DFT results

## Eu3As2S8 (space group R-3c, rhombohedral), (10-11) slab, terminated by S over As
r²SCAN+rVV10 results
work function: 4.59 eV

## tetragonal Sr2FeReO6, (1 0 1) slab, terminated by O over SrO, O and Re
r2SCAN meta-GGA results
work function: 2.94 eV

## Nb2WTiC4 (space group R3m, rhombohedral), (11-20) slab, 6.2 Å thick film
r2SCAN meta-GGA results
work function: 3.98 eV

## Sc2O, film with its surfaces parallel to the (101) planes, approx. thickness 12 Å, La instead of the outermost Sc
r2SCAN meta-GGA results
work function: 2.48 eV

## W3Al (space group Pm-3n, cubic), (1 0 0) slab, terminated by W2Al over W
r2SCAN meta-GGA results
work function: 4.79 eV

## YCoC2 (space group Amm2, orthorhombic), (1 1 1) slab, terminated by C over C and Y
r2SCAN meta-GGA results
work function: 3.75 eV

## ScHfGe2 (space group Amm2), (001) surface, ending in Sc over Ge
r2SCAN meta-GGA results
work function: 2.75 eV

## Sc4Bi3Se (space group R-3m), (01-18) surface
r2SCAN meta-GGA results
work function: 3.70 eV

## C15 HfCo2 (space group Fd-3m), (100) surface, ending in Hf over 2 Co
r2SCAN meta-GGA results
work function: 3.44 eV

## HfCuSiAs (space group P4/nmm), (102) surface
r²SCAN+rVV10 results
work function: 4.28 eV

## Ti2PdCu2 (space group P4/nmm, tetragonal), (1 1 2) slab
r2SCAN meta-GGA results
work function: 4.01 eV

## NiIn4 (space group Cmce, orthorhombic), (1 1 0) slab, NM calculation
r²SCAN+rVV10 results
work function: 4.00 eV

## Li7Sn2 (space group Cmmm), (110) surface, ending in Li over Sn
r2SCAN meta-GGA results
work function: 3.12 eV

## 9R Li (space group R-3m), (10-14) surface
r2SCAN meta-GGA results
work function: 3.15 eV
lab value: Li (phase not stated): work function 2.9 eV (polycrystal, flagged as not well substantiated, field emission)

## CaZnGa3 (space group I-4m2, tetragonal), (1 0 0) slab, 4.2 Å thick film
DFT-LDA results
work function: 3.97 eV

## Sc2As (space group P4/nmm, tetragonal), (0 0 1) slab, 22.3 Å thick film
TASK results
work function: 1.46 eV